Simulation summary

compound; space group; theory; result
Ta2NbRe4; C2/m; optB86b-vdW; "volume of the unit cell 224.4 Å³; number of atoms in the cell 14"
W2IrRu; I4/mmm; GGA-PBEsol; "volume of the unit cell 117.0 Å³; number of atoms in the cell 8"
YIrNiP2; I-4m2; DFT-LDA; "volume of the unit cell (Z = 2) 144.7 Å³; volume per atom 14.47 Å³"
PbSbSe2I; C2/m; SevenNet-0 (machine-learned potential); "volume of the unit cell 692.5 Å³; number of formula units Z 4"
Al3P2As; Imm2; GGA-PBE; "volume of the unit cell 261.2 Å³; number of formula units Z 2"
YGe3; Cmcm; GGA-PBEsol; "volume of the unit cell 320.1 Å³; number of formula units Z 4; volume per atom 20.00 Å³"
Sr4Ga10Sn13; I-43m; r²SCAN; "volume of the unit cell 1516 Å³; number of atoms in the cell 54; volume per atom 28.07 Å³"
HfTiSe3; Pnma; r2SCAN+rVV10; "volume of the unit cell 439.4 Å³; number of formula units Z 4"